CuGa2 with Ag on 1 of 7 Cu sites and Sn on 3 of 14 Ga sites
functional: DFT-r2SCAN
remark: it fails the test of stability
relative formation volume ΔVf/V_elements: -5.82 %
enthalpy of formation from the elements: -0.00917 eV/atom
energy relative to competing phases: 0.057 eV/atom

CuSn with Co substituted for 3 of the 10 Cu atoms and In for 1 of the 10 Sn atoms
functional: DFT-r2SCAN
relative formation volume ΔVf/V_elements: -6.42 %
enthalpy of formation from the elements: -0.0178 eV/atom
energy relative to competing phases: 0.021 eV/atom

compound PdAl2
functional: DFT-r2SCAN
relative formation volume ΔVf/V_elements: 9.94 %
enthalpy of formation from the elements: -184.5 kJ/mol
energy relative to competing phases: 11.4 kJ/mol
E-modulus: 106 GPa
modulus of hydrostatic compression: 120 GPa
shear modulus of elasticity: 39 GPa

Pt2Al3 with 2 of 8 Pt atoms replaced by Au
functional: DFT-r2SCAN
relative formation volume ΔVf/V_elements: 2.44 %
enthalpy of formation from the elements: -0.918 eV/atom
energy relative to competing phases: 0.0066 eV/atom

Co2Al5 with Fe substituted for 2 of the 8 Co atoms and Ga for 10 of the 20 Al atoms
functional: DFT-r2SCAN
relative formation volume ΔVf/V_elements: -12.8 %
enthalpy of formation from the elements: -0.256 eV/atom
energy relative to competing phases: 0.040 eV/atom

AuSn4 with 6 of 16 Sn atoms replaced by Sb
functional: DFT-r2SCAN
remark: it fails the test of stability
relative formation volume ΔVf/V_elements: 12.43 %
enthalpy of formation from the elements: -0.0598 eV/atom
energy relative to competing phases: 0.0510 eV/atom

Cu3Sb with 7 of 18 Cu atoms replaced by Ni
functional: DFT-r2SCAN
relative formation volume ΔVf/V_elements: -16.3 %
enthalpy of formation from the elements: 0.00570 eV/atom
energy relative to competing phases: 0.13 eV/atom

PdPb2 with Ni substituted for 4 of the 8 Pd atoms and Zn for 3 of the 16 Pb atoms
functional: DFT-r2SCAN
remark: it fails the test of stability
relative formation volume ΔVf/V_elements: -7.16 %
enthalpy of formation from the elements: -0.0406 eV/atom
energy relative to competing phases: 0.1377 eV/atom